Ag1 As1 H4 S4 in C2, #5; DFT-r2SCAN; mean atomic volume 18.3 Å³/atom
β-Ni3Sb in Fm-3m, #225; the RPA on formation and cohesion (on PBEsol's orbitals); ACFDT-RPA formation energy -0.10 eV/atom; vs experiment: Ni3Sb (δ, Pmmn): formation enthalpy = -75.3 kJ/mol